Calculated properties

Sc$_{4}$Ni$_{2}$ZnGa (space group #166) by DFT-r2SCAN -> stiffness coefficient c$_{11}$ 166 GPa, stiffness coefficient c$_{12}$ 70.5 GPa, stiffness coefficient c$_{13}$ 62.9 GPa, stiffness coefficient c$_{33}$ 174 GPa, stiffness coefficient c$_{44}$ 42.6 GPa, stiffness coefficient c$_{14}$ -10.2 GPa
MnSb$_{4}$O$_{12}$ (space group #1) by r²SCAN+U -> stiffness coefficient c$_{44}$ 57.1 GPa, stiffness coefficient c$_{55}$ 61.1 GPa, stiffness coefficient c$_{66}$ 140 GPa, stiffness coefficient c$_{14}$ -9.8 GPa, stiffness coefficient c$_{15}$ 7.8 GPa, stiffness coefficient c$_{16}$ 11.1 GPa
Ca2Ir2Sn3 (space group C2/m) by DFT-r2SCAN -> stiffness coefficient c$_{44}$ 62.7 GPa, stiffness coefficient c$_{55}$ 44.9 GPa, stiffness coefficient c$_{66}$ 33.8 GPa, stiffness coefficient c$_{15}$ 6.0 GPa, stiffness coefficient c$_{25}$ 2.7 GPa, stiffness coefficient c$_{35}$ 28.8 GPa
La$_{6}$Ir$_{3}$Au (space group #11) by DFT-r2SCAN -> stiffness coefficient c$_{46}$ 0.9 GPa